Simulation summary

Task: estimate the DFT-r2SCAN result for Li<sub>2</sub>Ti<sub>2</sub>VN<sub>5</sub> in Cmc2<sub>1</sub>.
Answer: atomic volume 10.7 Å³ per atom